* BiPd$_{6}$Sr$_{2}$ (C2/m): r²SCAN DOS(E$_{F}$) 0.51 per eV per atom
* Ca$_{2}$Ge$_{3}$Ni$_{4}$Ru (P$\bar{4}$m2): r²SCAN DOS(E$_{F}$) 0.58 per eV per atom
* Al$_{5}$Ba$_{5}$Ge (P$\bar{6}$m2): r²SCAN DOS(E$_{F}$) 0.31 per eV per atom
* AlGa$_{3}$Ni$_{3}$Pt (R3): r²SCAN DOS(E$_{F}$) 0.28 per eV per atom
* La3Zn3Ge2 (Cmcm): r²SCAN DOS(E$_{F}$) 0.59 per eV per atom
* Pt$_{5}$Rh$_{3}$ (P4/mmm): r²SCAN DOS(E$_{F}$) 1.24 per eV per atom
* Y2CoIr4P3 (P-4m2): r²SCAN DOS(E$_{F}$) 0.38 per eV per atom
* ScRh2Ga (P4/mmm): r²SCAN DOS(E$_{F}$) 0.14 per eV per atom